Simulation summary

At the HSE06 level, Mg5Se2Te3 [I-4m2] shows a conventional cell volume of 612.0 Å³ and a number of atoms in the cell of 20.

According to r²SCAN, orthorhombic CoInUS$_{3}$ [Cmcm, orthorhombic] has a unit cell volume of 567.1 Å³ and a number of formula units Z of 4.

At the r²SCAN level, Ag4AlGa3S8 [C2] shows a unit cell volume of 685.0 Å³, a number of formula units Z of 2 and a volume per atom of 21.41 Å³.

At the r2SCAN+rVV10 level, Ag2ZnSnTe4 [I-4] shows a unit-cell volume of 505.3 Å³, a number of atoms in the cell of 16 and a volume per atom of 31.58 Å³.

At the PBEsol level, monoclinic Ba$_{2}$Sr$_{2}$N$_{2}$FBr [P2/m, monoclinic] shows a cell volume V (Z = 2) of 373.1 Å³ and a volume per atom of 23.32 Å³.

At the r2SCAN+U level, Y2CuTiO6 [P21/c] shows a cell volume V (Z = 2) of 228.8 Å³.

According to r²SCAN, tetragonal SmCr$_{2}$Si$_{2}$ [P4/nmm, tetragonal] has a cell volume V (10 atoms) of 182.4 Å³.

According to SevenNet-0 (machine-learned potential), WTa3Si2Ge2 [Pm] (remark: doubtful: it relaxed to a cell whose proportions differ from the given one's by over 8%) has a unit-cell volume (Z = 1) of 132.5 Å³.

According to r²SCAN, tetragonal SrLa$_{2}$Cu$_{2}$ [P4/mbm, tetragonal] has a unit-cell volume of 286.3 Å³, a number of atoms in the cell of 10 and a volume per atom of 28.63 Å³.

At the r2SCAN+rVV10 level, tetragonal Be$_{2}$GeTe$_{4}$ [I$\bar{4}$, tetragonal] shows a unit-cell volume (Z = 2) of 370.4 Å³ and a volume per atom of 26.46 Å³.

According to r2SCAN+rVV10, LiBeBO3 [P-1] has a unit-cell volume (Z = 2) of 99.84 Å³ and a volume per atom of 8.320 Å³.

At the r²SCAN level, cubic NbRhCu$_{4}$ [F$\bar{4}$3m, cubic] shows a volume of the unit cell (Z = 4) of 304.4 Å³ and a volume per atom of 12.68 Å³.

According to PBE, orthorhombic Er$_{12}$Mn$_{5}$Pb [Immm, orthorhombic] has a unit cell volume (Z = 2) of 881.6 Å³.

At the WC level, tetragonal Zn$_{2}$SnSiBi$_{4}$ [I$\bar{4}$, tetragonal] shows a unit cell volume of 524.8 Å³ and a number of formula units Z of 2.

According to PBEsol, trigonal Hf$_{3}$Ta$_{2}$ [P3m1, trigonal] has a volume of the unit cell (10 atoms) of 200.7 Å³ and a volume per atom of 20.07 Å³.

At the r²SCAN level, TaRh2 [P-1] shows a cell volume V (Z = 2) of 90.00 Å³.

According to HSE06, monoclinic Zn$_{3}$CdO$_{2}$S$_{2}$ [C2, monoclinic] has a unit-cell volume (16 atoms) of 264.5 Å³.

At the optB88-vdW level, Ba₂CuTeO₆ [C2/m] shows a conventional cell volume (40 atoms) of 582.8 Å³.

According to r²SCAN, trigonal ScAlPAs [P3m1, trigonal] has a cell volume of 195.5 Å³ and a number of formula units Z of 2.

According to PET-MAD-S 1.6 (machine-learned potential), monoclinic In$_{2}$GaPAs$_{2}$ [Cm, monoclinic] has a cell volume of 306.7 Å³ and a number of formula units Z of 2.

At the r²SCAN level, trigonal SnO$_{2}$ [P3$_{1}$21, trigonal] shows a volume of the conventional unit cell (9 atoms) of 150.3 Å³.

According to r²SCAN, rhombohedral Ni$_{3}$Fe$_{2}$SiO$_{8}$ [R$\bar{3}$m, rhombohedral] has a cell volume V (hexagonal axes) of 408.7 Å³ and a number of atoms in the cell of 42.

At the r²SCAN level, Ba2CuO2Cl2 [I4/mmm] shows a cell volume V (Z = 2) of 279.9 Å³ and a volume per atom of 19.99 Å³.

At the PET-OMat-S (machine-learned potential) level, tetragonal LaAu$_{4}$ [I4/mmm, tetragonal] shows a cell volume V (10 atoms) of 221.2 Å³ and a volume per atom of 22.12 Å³.

According to B3LYP, orthorhombic LaAu [Pnma, orthorhombic] has a cell volume V (8 atoms) of 233.6 Å³.

At the MACE-MPA-0 (machine-learned potential) level, rhombohedral SrZnSSe [R3m, rhombohedral] shows a volume of the unit cell (hexagonal axes, Z = 3) of 280.8 Å³.

According to LDA, R8 Si [R$\bar{3}$, rhombohedral] has a unit cell volume (hexagonal axes, 24 atoms) of 420.8 Å³ and a volume per atom of 17.53 Å³.

According to rigid-ion Morse (force field), orthorhombic SnGe$_{2}$O$_{6}$ [C222, orthorhombic] has a volume of the conventional unit cell of 345.7 Å³ and a number of atoms in the cell of 18.

At the GFN1-xTB (tight binding) level, tetragonal InGa$_{3}$As$_{4}$ [P$\bar{4}$m2, tetragonal] shows a unit cell volume (8 atoms) of 194.9 Å³ and a volume per atom of 24.37 Å³.

According to PBEsol, tetragonal SrRuO$_{3}$ [I4/mcm, tetragonal] (remark: doubtful) has a unit-cell volume of 241.5 Å³, a number of atoms in the cell of 20 and a volume per atom of 12.08 Å³.

At the r²SCAN level, tetragonal SnGe$_{2}$SiTe$_{8}$ [P$\bar{4}$, tetragonal] (remark: doubtful: it relaxed to a cell whose proportions differ from the given one's by over 8%) shows a unit cell volume of 443.0 Å³ and a number of atoms in the cell of 12.

According to r²SCAN, orthorhombic Mg$_{6}$S$_{5}$Se [C222, orthorhombic] has a volume of the unit cell (Z = 2) of 558.1 Å³.